We ran r²SCAN on Al$_4$B$_6$O$_{15}$ (R3, No. 146) (temp. 300 K) and found that its lattice thermal conductivity within one 100 nm grain (a) is 5.6 W/(m K), its lattice thermal conductivity within one 100 nm grain (b) is 5.6 W/(m K) and its lattice thermal conductivity within one 100 nm grain (c) is 13 W/(m K). We ran r²SCAN on AgSnF6 (P-1) and found that its bulk over shear modulus is 1.65, its longitudinal sound speed is 2.92 km/s, its transverse sound speed is 1.69 km/s, its mean sound speed is 1.88 km/s, its Debye temperature is 229 K and its minimum lattice thermal conductivity is 0.59 W/(m K). We ran HSE06 on BaBr$_6$LaNa (P3, No. 143) and found that its volume is 30.9 Å³ per atom. When F$_6$LiPbRb$_2$ (R-3m, No. 166) is calculated with r²SCAN, the distance to the next valence band is 1.66 eV. When MnGeAs$_2$ (manganese germanium diarsenide) (I-42d, No. 122) is calculated with r²SCAN, the energy of formation is -0.19 eV per atom. We ran HSE06 on ZrMoN (P4/nmm) (-1% uniaxial strain along [110]) and found that its density of states within about 0.2 eV of the Fermi level is 0.316 states/eV per atom. When Hf3NiRh2InAl2 (Amm2) is calculated with r²SCAN, the elastic constant (C11) is 173 GPa, the elastic constant (C12) is 146 GPa, the elastic constant (C13) is 134 GPa, the elastic constant (C22) is 244 GPa, the elastic constant (C23) is 99.5 GPa and the elastic constant (C33) is 252 GPa. When LaLuO$_8$V$_2$ (I-4m2, No. 119) (lattice fixed to that of LuInV$_2$O$_8$) is calculated with r²SCAN, the calculated smallest direct gap is 3.453 eV.